First-principles data

At the rVV10 level, FeCo2Ir2ZnGa2 [P4mm, no. 99] (remark: another spin order may be lower) shows a total spin moment of 4.63 μB/formula unit.
At the DFT-HSE06 level, Cs2NaY4CuTa8O28 [C2, no. 5] shows a total spin moment of 0.00 μB/formula unit.
At the DFT-PBEsol level, La3GaH [Pm-3m, no. 221] shows a total spin moment of 0.00 μB/formula unit.
According to DFT-r2SCAN, Li3GdSb2 [P-3m1] has a total spin moment of 0.00 μB/formula unit.
At the DFT-HSE06 level, SrZn2O3 [Pmn21, no. 31] shows a total spin moment of 0.00 μB/formula unit.
At the DFT-r2SCAN level, Na5PrW4O16 [I41/a, no. 88] (remark: 4f moments left out) shows a total spin moment of 0.00 μB/formula unit.
According to DFT-r2SCAN, Mn3Fe [P21/m, no. 11] has a total spin moment of 0.00 μB/formula unit.
According to TPSS, HfNbTi2O8 [C222, no. 21] (remark: another spin order may be lower) has a total spin moment of 0.78 μB/formula unit.
At the HSEsol level, LiNbI2Br4 [P1] shows a total spin moment of 0.00 μB/formula unit.
According to optB88-vdW+U, Sr6AlFeO2 [Fm-3m, no. 225] (remark: another spin order may be lower) has a total spin moment of 1.89 μB/formula unit.
According to DFT-r2SCAN, Ti4Ru3Cu3 [P2/m] has a total spin moment of 0.00 μB/formula unit.
At the DFT-PBEsol level, CaNb2Tc3 [P4/mmm, no. 123] shows a total spin moment of 0.00 μB/formula unit.
At the r²SCAN+rVV10 level, BaI3Br [P21] shows a total spin moment of 0.00 μB/formula unit.
According to DFT-r2SCAN, MnCoNi6 [Fm-3m] has a total spin moment of 9.79 μB/formula unit.
According to DFT (LDA), cubic BaVO3 (remark: doubtful) has a total spin moment of 0.00 μB/formula unit.
According to PW91, Ba2MnMoO6 [P4/mmm, no. 123] (remark: another spin order may be lower) has a total spin moment of 3.10 μB/formula unit.
According to DFT-HSE06, Pb4B6O13 [I-43m, no. 217] has a total spin moment of 0.00 μB/formula unit.
According to DFT-r2SCAN, HfZrSi [P4/mbm, no. 127] has a total spin moment of 0.00 μB/formula unit.
According to DFT-r2SCAN, Mo3SiP2 [P-6m2, no. 187] has a total spin moment of 0.00 μB/formula unit.
According to r²SCAN+rVV10, CuZr2NbSe6 [R-3] has a total spin moment of 0.00 μB/formula unit.
At the r²SCAN+rVV10 level, double perovskite Cs2LiLuCl6 shows a total spin moment of 0.00 μB/formula unit.
At the DFT-r2SCAN level, Zr2Mn4Fe3C3 [C2/c, no. 15] shows a total spin moment of 0.00 μB/formula unit.
At the WC level, NaNiO2 [P21/c, no. 14] (remark: other calculations of this phase find no net moment) shows a total spin moment of 1.00 μB/formula unit.
At the r²SCAN+rVV10 level, InHf4S7 [R-3m, no. 166] shows a total spin moment of 0.00 μB/formula unit.